Q: What does r2SCAN+rVV10 give for Nb2AlC(0001) (P6_3/mmc)/TaO2(100) (P4_2/mnm)?
A: The work of interfacial separation is 2.90 J/m², the minimum interfacial distance is 2.03 Å and the contact potential is 0.04 eV.

Q: What does r2SCAN+U give for FrNpBr6 [No. 166]?
A: The magnetic moment per atom is 0.0 μB/atom.

Q: What does r2SCAN give for As on the Ge site (As_Ge) (3-fold site) in La3Co2Ge4 [No. 12] (substituted fraction x = 1/12)?
A: The length of lattice vector a is 11.56 Å, the lattice constant b is 4.188 Å, the unit-cell parameter c is 8.277 Å, the doped-site bond distance d_avg, averaged over the 3 nearest neighbours is 2.342 Å and the ΔV_atom/V_atom is -0.240 %.

Q: What does r2SCAN+rVV10 give for Ba2Ag2NpS5 [C2/m]?
A: The vibrational Helmholtz free energy at 50 K is 28 meV per atom, the vibrational Helmholtz free energy at 100 K is 22 meV per atom, the vibrational Helmholtz free energy at 200 K is -1 meV per atom, the vibrational Helmholtz free energy at 298 K is -35 meV per atom, the vibrational Helmholtz free energy at 600 K is -181 meV per atom and the vibrational Helmholtz free energy at 1000 K is -436 meV per atom.

Task: estimate the r2SCAN result for Ba(OCN)I [No. 62].
Answer: u_rms(Ba) along a at 298 K 0.119 Å, RMS atomic displacement (Ba, b axis, 298 K) 0.114 Å, rms thermal displacement of Ba atoms parallel to c at 298 K 0.121 Å, u_rms(C) along a at 298 K 0.126 Å, RMS atomic displacement (C, b axis, 298 K) 0.130 Å and rms thermal displacement of C atoms parallel to c at 298 K 0.118 Å

Q: What does PBEsol give for Ag5Al [No. 123] (under uniaxial strain of +0.75% in the [100] direction)?
A: The atomic volume is 16 Å³/atom.

Q: What does r2SCAN give for the (100) Ti4N5 surface [No. 87]?
A: The work function φ is 4.3 eV.

Task: estimate the r2SCAN+rVV10 result for VSe5 [Cmcm] (at 300 K).
Answer: frequency at 50% cumulative lattice thermal conductivity for 100 nm grains 63 cm^-1 and frequency at 90% cumulative lattice thermal conductivity for 100 nm grains 124 cm^-1

Q: What does HSE06 + SOC give for electrons as charge carriers in stannite Cu2BeSnS4?
A: The maximum S²σ/τ at 300 K is 7.3 ×10¹⁰ W/(m K² s), the maximum S²σ/τ at 600 K is 21 ×10¹⁰ W/(m K² s) and the maximum S²σ/τ at 900 K is 36 ×10¹⁰ W/(m K² s).

Q: What does r2SCAN give for AgS [No. 63]?
A: The imaginary part of the interband dielectric function at 3 eV is 3.5 and the imaginary part of the interband dielectric function at 5 eV is 4.2.

Q: What does rVV10 give for SnWS2Se2 [No. 8]?
A: The heat of formation is -0.3 eV atom⁻¹.

Q: What does TASK give for CaOsRuO6 [No. 149] (remark: doubtful)?
A: The hole effective mass (harmonic mean over directions) is 1.027 m0 and the maximum local spin moment is 1.993 Bohr magnetons.

Q: What does r2SCAN give for RhGe2 [No. 12]?
A: The real part of the dielectric function at 633 nm is 13 and the imaginary part of the relative permittivity at 633 nm is 25.

Task: estimate the r2SCAN+rVV10 result for La(0001) (P6_3/mmc)/Cu2HgSiS4(010) (Pmn2_1).
Answer: minimum interfacial distance 2.84 Å and interfacial dipole energy -1.78 eV

Q: What does r2SCAN+rVV10 give for MgTiO3(01-12) (R-3)/GeO2(10-10) (P3_121)?
A: The minimum interfacial distance is 1.74 Å.

Task: estimate the LDA result for BS [No. 164].
Answer: Voigt–Reuss–Hill shear modulus 40.34 GPa, Young's modulus E in the Hill approximation 97.34 GPa, C11 310.7 GPa, C12 35.82 GPa and C13 9.70 GPa

Q: What does r2SCAN give for Ca3La3(BO3)5 [P63mc]?
A: The highest polar LO phonon frequency is 1375 cm^-1.

Q: What does r2SCAN+rVV10 give for HgCdTe2(100) (P-4m2) [zincblende (110)]/CuGaS2(110) (I-42d), coincidence cell 2?
A: The work of interfacial separation is 0.289 J/m², the minimum interfacial distance is 2.61 Å and the interfacial dipole energy is -0.467 eV.

Task: estimate the r2SCAN result for Ca2Rh5B2Bi [No. 127].
Answer: Vzz at the Ca nucleus 2.75 ×10²¹ V/m², (Vxx − Vyy)/Vzz at the Ca site 0.86, magnitude of CQ(Ca) 2.72 MHz, highest Ca NQR frequency 0.536 MHz, Vzz at the B nucleus -0.58 ×10²¹ V/m² and (Vxx − Vyy)/Vzz at the B site 0.92

Task: estimate the r2SCAN result for Ni3Sn [No. 139] (biaxially strained by -1% in the (110) plane).
Answer: minimum optical phonon frequency ω_min at the Γ point (imaginary modes negative) 164.1 cm^-1

Task: estimate the r2SCAN result for PdSi3P4 [No. 121].
Answer: pressure coefficient of the band gap dE_g/dP -6.2 meV/GPa, calculated band gap volume deformation potential 0.69 eV and B 110 GPa

Q: What does HISS give for the (001) NaRuBi2O6 surface [No. 14] (4.0 Å thick film) (remark: not the ground state; doubtful: this k-mesh is coarse for a metal)?
A: The surface ionization potential (IP) is 5.9 eV.

Q: What does r2SCAN+U give for SrLaTi2O6 [No. 7]?
A: The magnitude of CQ(La) is 45.9 MHz and the highest La NQR frequency is 9.52 MHz.

Q: What does r2SCAN give for FeNi5 [No. 65]?
A: The spectral reflectance R(λ) at 450 nm is 67 %, the spectral reflectance R(λ) at 550 nm is 67 %, the spectral reflectance R(λ) at 633 nm is 67 % and the spectral reflectance R(λ) at 650 nm is 67 %.

Q: What does r2SCAN give for LiNb3O8 [No. 8]?
A: The Vzz at the Li nucleus is -0.047 ×10²¹ V/m², the (Vxx − Vyy)/Vzz at the Li site is 0.86, the magnitude of CQ(Li) is 0.046 MHz and the highest Li NQR frequency is 0.026 MHz.

Q: What does r2SCAN+rVV10 give for C14H11ClN2OS [P-1]?
A: The C11 is 13.9 GPa, the C12 is 9.2 GPa, the C13 is 8.8 GPa, the C22 is 19.5 GPa, the C23 is 7.3 GPa and the C33 is 31.9 GPa.

Task: estimate the r2SCAN result for Hf3Pd2CuZn3 [No. 189].
Answer: real part of the dielectric function at 633 nm -0.80 and imaginary part of the relative permittivity at 633 nm 23

Task: estimate the an optimally tuned hybrid (PBE-based, with a spin-orbit correction) result for monoclinic ZrO2 [P21/c].
Answer: calculated Eg,dir − Eg,fund (OT hybrid functional) 0.05 eV

Task: estimate the HSE06 result for high-BaSi2O5.
Answer: calculated min. direct gap 6.57 eV

Task: estimate the HSE06 result for CrO(PO4) [No. 9].
Answer: calculated min. direct gap 3.48 eV

Q: What does r2SCAN+D4 give for LaGeSe4 [P21/m]?
A: The mass density is 5.92 g/cm3 and the DOS at EF is 0.249 per eV per atom.

Task: estimate the r2SCAN+U result for MnPdTeO6 [No. 163].
Answer: me* in the ab plane 5.4 m0 and electron effective mass along the c axis 5.4 m0